DFT results

Compound; Space group; Functional; Remark; Result
monoclinic Y₂CeRb₃Te₆; C2/m, monoclinic; r2SCAN+rVV10; -; net magnetic moment 1.00 μB/formula unit
tetragonal AlNiCo₂; P4/mmm, tetragonal; HSE; other calculations of this phase find no net moment; total spin moment 3.39 μB/formula unit
rhombohedral Cu₂Sr₂I; R-3m, rhombohedral; r²SCAN; -; total magnetic moment 0.00 μB per formula unit
Na2ZrS3; C2/m; r2SCAN+rVV10; -; magnetic moment 0.00 μB/formula unit
tetragonal FeTa₈; I4/mmm, tetragonal; r²SCAN; the magnetic order is undecided; magnetic moment 0.00 μB per formula unit
tetragonal Tm₅Ca₂S₈; I4/mmm, tetragonal; r²SCAN; 4f moments left out; total spin moment 0.00 μB per formula unit
Zn5Si3P6Te2; I-43m; r2SCANh; -; total magnetic moment per formula unit 0.00 μB
Co12Rh3Pt; Imm2; r²SCAN; -; total spin moment 25.42 μB/formula unit
cubic Ta₃HfN₄; Pm-3m, cubic; r²SCAN; -; net moment 0.00 μB/formula unit
Ba2MnCrP4O14; P1; N12; another spin order may be lower; magnetic moment per formula unit 9.00 μB
monoclinic Ni₁₀FeMn; C2/m, monoclinic; r2SCAN+rVV10; another spin order may be lower; total magnetic moment per formula unit 13.64 μB
orthorhombic FePO₄; Pbca, orthorhombic; r2SCAN+U; -; total magnetic moment 0.00 μB per formula unit